{"compound": "Sn3SeS2", "space_group": "P-3m1, trigonal", "method": "r2SCAN + spin-orbit coupling", "remark": "The undoped crystal's own electrons and holes change the coefficient by 10 μV/K or more up to 10¹⁹ per cm³ at 300 K, up to 10²⁰ at 600 K and up to 10²⁰ at 900 K, and the second set's often at heavier doping and lower temperature too. Those values, of which some even have their sign reversed, hang on the gap, and on giving electrons and holes the same relaxation time. r2SCAN usually makes a gap too narrow. HSE06 gives these bands a gap of 0.16 eV", "undoped conductivity over relaxation time (600 K) [×10¹⁸ per Ω m s]": 5.7, "undoped conductivity over relaxation time (900 K) [×10¹⁸ per Ω m s]": 14}
{"compound": "HfBa2Se4", "space_group": "I4/mmm, tetragonal", "method": "HSE06 + spin-orbit coupling", "undoped conductivity over relaxation time (a, 600 K) [×10¹⁸ per Ω m s]": 0.00034, "undoped conductivity over relaxation time (a, 900 K) [×10¹⁸ per Ω m s]": 0.023, "undoped conductivity over relaxation time (c, 600 K) [×10¹⁸ per Ω m s]": 7e-05, "undoped conductivity over relaxation time (c, 900 K) [×10¹⁸ per Ω m s]": 0.0037}
{"compound": "Sc4Se5S", "space_group": "C2/m, monoclinic", "method": "r2SCAN + spin-orbit coupling", "remark": "The undoped crystal's own electrons and holes change the coefficient by 10 μV/K or more up to 10²⁰ per cm³ at 300 K, up to 10²⁰ at 600 K and up to 10²¹ at 900 K, and the second set's often at heavier doping and lower temperature too. Those values, of which some even have their sign reversed, hang on the overlap, and on giving electrons and holes the same relaxation time. r2SCAN can close a real gap. HSE06 gives these bands a gap of 0.40 eV", "undoped conductivity over relaxation time (third, 300 K) [×10¹⁸ per Ω m s]": 2.2, "undoped conductivity over relaxation time (third, 600 K) [×10¹⁸ per Ω m s]": 3.3, "undoped conductivity over relaxation time (third, 900 K) [×10¹⁸ per Ω m s]": 4.1}
{"compound": "In2Cu2TeS3", "space_group": "C2, monoclinic", "method": "r2SCAN + spin-orbit coupling", "remark": "The undoped crystal's own electrons and holes change the coefficient by 10 μV/K or more up to 10¹⁹ per cm³ at 600 K and up to 10²⁰ at 900 K, and the second set's often at heavier doping and lower temperature too. Those values, of which some even have their sign reversed, hang on the gap, and on giving electrons and holes the same relaxation time. r2SCAN usually makes a gap too narrow. HSE06 gives these bands a gap of 1.01 eV", "undoped conductivity over relaxation time (300 K) [×10¹⁸ per Ω m s]": 0.0030, "undoped conductivity over relaxation time (600 K) [×10¹⁸ per Ω m s]": 0.20, "undoped conductivity over relaxation time (900 K) [×10¹⁸ per Ω m s]": 0.95}
{"compound": "1T-zirconium disulfide", "space_group": "P-3m1, trigonal", "method": "HSE06 + spin-orbit coupling", "undoped conductivity over relaxation time (a, 900 K) [×10¹⁸ per Ω m s]": 0.00064, "undoped conductivity over relaxation time (c, 900 K) [×10¹⁸ per Ω m s]": 0.00069}
{"compound": "Zr2TiNi4Sb4", "space_group": "I-42m", "method": "r2SCAN + spin-orbit coupling", "remark": "The undoped crystal's own electrons and holes change the coefficient by 10 μV/K or more up to 10¹⁸ per cm³ at 600 K and up to 10¹⁹ at 900 K, and the second set's often at heavier doping and lower temperature too. Those values, of which some even have their sign reversed, hang on the gap, and on giving electrons and holes the same relaxation time. HSE06 gives these bands a gap of 0.69 eV", "undoped conductivity over relaxation time (a, 300 K) [×10¹⁸ per Ω m s]": 2.4e-05, "undoped conductivity over relaxation time (a, 600 K) [×10¹⁸ per Ω m s]": 0.028, "undoped conductivity over relaxation time (a, 900 K) [×10¹⁸ per Ω m s]": 0.38, "undoped conductivity over relaxation time (c, 300 K) [×10¹⁸ per Ω m s]": 1.7e-05, "undoped conductivity over relaxation time (c, 600 K) [×10¹⁸ per Ω m s]": 0.020, "undoped conductivity over relaxation time (c, 900 K) [×10¹⁸ per Ω m s]": 0.29}
{"compound": "Zn2MgN2", "space_group": "P-3m1, trigonal", "method": "HSE06 + spin-orbit coupling", "undoped conductivity over relaxation time (a, 900 K) [×10¹⁸ per Ω m s]": 0.00084, "undoped conductivity over relaxation time (c, 900 K) [×10¹⁸ per Ω m s]": 0.0010}
{"compound": "Ag3AsO4 (silver arsenate)", "space_group": "C2/c, monoclinic", "method": "HSE06 + spin-orbit coupling", "undoped conductivity over relaxation time (900 K) [×10¹⁸ per Ω m s]": 0.0034}
{"compound": "Bi2O5S", "space_group": "P1, triclinic", "method": "r2SCAN + spin-orbit coupling", "undoped conductivity over relaxation time (900 K) [×10¹⁸ per Ω m s]": 3.7e-05}
{"compound": "Ta3SBr7", "space_group": "Cm, monoclinic", "method": "r2SCAN + spin-orbit coupling", "remark": "The undoped crystal's own electrons and holes change the coefficient by 10 μV/K or more up to 10¹⁸ per cm³ at 600 K and up to 10¹⁹ at 900 K, and the second set's often at heavier doping and lower temperature too. Those values, of which some even have their sign reversed, hang on the gap, and on giving electrons and holes the same relaxation time. r2SCAN usually makes a gap too narrow. HSE06 gives these bands a gap of 1.58 eV; The holes are so heavy that they may hop rather than move in bands, which the calculation assumes", "undoped conductivity over relaxation time (600 K) [×10¹⁸ per Ω m s]": 0.00067, "undoped conductivity over relaxation time (900 K) [×10¹⁸ per Ω m s]": 0.021}
{"compound": "ZrCuCsSe3", "space_group": "Cmcm, orthorhombic", "method": "r2SCAN + spin-orbit coupling", "remark": "The undoped crystal's own electrons and holes change the coefficient by 10 μV/K or more up to 10¹⁹ per cm³ at 600 K and up to 10¹⁹ at 900 K, and the second set's often at heavier doping and lower temperature too. Those values hang on the gap, and on giving electrons and holes the same relaxation time. r2SCAN usually makes a gap too narrow. HSE06 gives these bands a gap of 0.95 eV", "undoped conductivity over relaxation time (c, 300 K) [×10¹⁸ per Ω m s]": 0.00019, "undoped conductivity over relaxation time (c, 600 K) [×10¹⁸ per Ω m s]": 0.053, "undoped conductivity over relaxation time (c, 900 K) [×10¹⁸ per Ω m s]": 0.42}
{"compound": "L12 scandium trialuminide", "space_group": "Pm-3m, cubic", "method": "r2SCAN + spin-orbit coupling", "remark": "The undoped crystal's own electrons and holes change the coefficient by 10 μV/K or more up to 10²¹ per cm³ at 300 K, up to 10²¹ at 600 K and up to 10²¹ at 900 K, and the second set's often at heavier doping and lower temperature too. Those values hang on the overlap, and on giving electrons and holes the same relaxation time. r2SCAN can close a real gap. HSE06 gives these bands no gap", "undoped conductivity over relaxation time (300 K) [×10¹⁸ per Ω m s]": 720, "undoped conductivity over relaxation time (600 K) [×10¹⁸ per Ω m s]": 720, "undoped conductivity over relaxation time (900 K) [×10¹⁸ per Ω m s]": 710}
{"compound": "Bi2TeS2", "space_group": "R3m, rhombohedral", "method": "HSE06 + spin-orbit coupling", "undoped conductivity over relaxation time (a, 300 K) [×10¹⁸ per Ω m s]": 0.0033, "undoped conductivity over relaxation time (a, 600 K) [×10¹⁸ per Ω m s]": 0.19, "undoped conductivity over relaxation time (a, 900 K) [×10¹⁸ per Ω m s]": 1.0, "undoped conductivity over relaxation time (c, 600 K) [×10¹⁸ per Ω m s]": 0.059, "undoped conductivity over relaxation time (c, 900 K) [×10¹⁸ per Ω m s]": 0.26}
{"compound": "arsenopyrite-type FeAsSe", "method": "r2SCAN + spin-orbit coupling", "remark": "The undoped crystal's own electrons and holes change the coefficient by 10 μV/K or more up to 10¹⁹ per cm³ at 600 K and up to 10²⁰ at 900 K, and the second set's often at heavier doping and lower temperature too. Those values, of which some even have their sign reversed, hang on the gap, and on giving electrons and holes the same relaxation time. r2SCAN usually makes a gap too narrow", "undoped conductivity over relaxation time (best conducting, 300 K) [×10¹⁸ per Ω m s]": 8.5e-05, "undoped conductivity over relaxation time (best conducting, 600 K) [×10¹⁸ per Ω m s]": 0.050, "undoped conductivity over relaxation time (best conducting, 900 K) [×10¹⁸ per Ω m s]": 0.55, "undoped conductivity over relaxation time (second, 300 K) [×10¹⁸ per Ω m s]": 6e-05, "undoped conductivity over relaxation time (second, 600 K) [×10¹⁸ per Ω m s]": 0.043, "undoped conductivity over relaxation time (second, 900 K) [×10¹⁸ per Ω m s]": 0.49}
{"compound": "InS (indium monosulfide)", "space_group": "P63/mmc, hexagonal", "method": "r2SCAN + spin-orbit coupling", "undoped conductivity over relaxation time (900 K) [×10¹⁸ per Ω m s]": 0.0017}
{"compound": "Ag(C4H4N2)(NO2)", "space_group": "C2/c", "method": "r2SCAN + spin-orbit coupling", "undoped conductivity over relaxation time (900 K) [×10¹⁸ per Ω m s]": 0.00020}